Ca4TiN4 (P-1), interstitial N | r2SCAN with HSE06 band edges | (+2/+1) level's depth below the conduction band minimum: 2.34 eV | (+1/0) level relative to the valence band maximum: 0.80 eV | (+1/0) level's depth below the conduction band minimum: 1.69 eV | (0/-1) level relative to the valence band maximum: 1.67 eV | (0/-1) level's depth below the conduction band minimum: 0.81 eV